Computed values

formula, symmetry, method, average volume per atom [Å³ per atom]
Zr3ScN4, Pm-3m, PBEsol, 11.6